Simulation summary

When the point defect Cl$_{i}$ in amorphous Hf$_{33.33}$O$_{66.67}$ (site average at E$_{F}$ = E$_{v}$, μ from the Cl$_{2}$ molecule) is calculated with HSE (remark: this method failed its lab check; a learned potential made the glass), the formation energy E^f[X^q] at q = +1 is 0.12 eV, the formation energy E^f[X^q] at q = 0 is 2.14 eV and the formation energy E^f[X^q] at q = -1 is 3.34 eV. We ran r²SCAN on the point defect H$_{i}$ in amorphous Te$_{33.33}$O$_{66.67}$ (site average at E$_{F}$ = E$_{v}$, μ from the H$_{2}$ molecule) (remark: the same calculation in HSE06 failed its lab check; a learned potential made the glass) and found that its formation energy E^f[X^q] at q = +1 is -2.24 eV, its formation energy E^f[X^q] at q = 0 is 0.19 eV and its formation energy E^f[X^q] at q = -1 is 1.72 eV. When the neutral point defect Va$_{O}$ in rhombohedral LiTaO$_{3}$ (neutral charge state) is calculated with RPA+ on r²SCAN's orbitals (remark: this method missed its lab check), the formation energy with respect to 1/2 O$_{2}$ in the gas phase is 6.87 eV. When the point defect Ge$_{Al}$ in amorphous Al$_{42.86}$N$_{14.29}$O$_{42.86}$ (averaged over sites, E$_{F}$ = E$_{VBM}$, μ_Ge from elemental Ge and μ_Al from fcc Al) is calculated with r²SCAN (remark: the same calculation in HSE06 failed its lab check in oxides; a learned potential made the glass), the formation energy E^f[X^q] at q = +1 is 2.51 eV, the formation energy E^f[X^q] at q = 0 is 5.23 eV and the formation energy E^f[X^q] at q = -1 is 7.06 eV. We ran r²SCAN on the point defect Hf$_{Si}$ in amorphous Si$_{42.86}$N$_{57.14}$ (at.%) (average over sites, Fermi level at the valence band maximum, relative to hcp Hf and Si) (remark: the same calculation in HSE06 failed its lab check in oxides; a learned potential made the glass) and found that its formation energy E^f[X^q] at q = +1 is 0.05 eV, its formation energy E^f[X^q] at q = 0 is 0.10 eV and its formation energy E^f[X^q] at q = -1 is 2.67 eV. We ran r²SCAN on interstitial Au in amorphous TiO2 (mean over sites, Fermi level at the valence band's top, against fcc Au) (remark: the same calculation in HSE06 failed its lab check; a learned potential made the glass) and found that its formation energy E^f[X^q] at q = +3 is -2.48 eV, its formation energy E^f[X^q] at q = +2 is -1.10 eV, its formation energy E^f[X^q] at q = +1 is -0.06 eV, its formation energy E^f[X^q] at q = 0 is 2.77 eV and its formation energy E^f[X^q] at q = -1 is 5.55 eV. We ran HSE on the point defect N$_{i}$ in amorphous La$_{20}$Al$_{20}$O$_{60}$ (site average at E$_{F}$ = E$_{v}$, μ from the N$_{2}$ molecule) (remark: this method failed its lab check; a learned potential made the glass) and found that its formation energy E^f[X^q] at q = +1 is 0.93 eV, its formation energy E^f[X^q] at q = 0 is 3.15 eV, its formation energy E^f[X^q] at q = -1 is 5.83 eV, its formation energy E^f[X^q] at q = -2 is 9.28 eV and its formation energy E^f[X^q] at q = -3 is 12.11 eV. We ran r²SCAN on the point defect Ce$_{Si}$ in amorphous Na$_{22.22}$Si$_{22.22}$O$_{55.56}$ (averaged over sites, Fermi level at the valence band maximum, referenced to fcc Ce and bulk elemental Si) (remark: the same calculation in HSE06 failed its lab check; a learned potential made the glass; a lower structure may be missing) and found that its formation energy E^f[X^q] at q = -1 is 2.22 eV.